Calculated properties

When B4P3N (P-43m, No. 215) is calculated with DFT-LDA, the volume is 10 A^3/atom.